WTiMo2C4 [Pmm2, orthorhombic] was studied in SevenNet-0 (machine-learned potential), where its cell volume V (Z = 1) equals 84.39 Å³ and its volume per atom equals 10.55 Å³.

Within HSE06, MgScRhPt [F-43m, #216] is found to have a cell volume V (16 atoms) of 255.1 Å³.

BiGaO<sub>2</sub> [P2<sub>1</sub>/c, #14] was studied in r2SCAN+rVV10, where its cell volume V (16 atoms) equals 272.0 Å³ and its volume per atom equals 17.00 Å³.

Na<sub>2</sub>AgAsSeS<sub>3</sub> [Cm, #8] was studied in r2SCAN, where its cell volume V equals 381.6 Å³ and its number of formula units Z equals 2.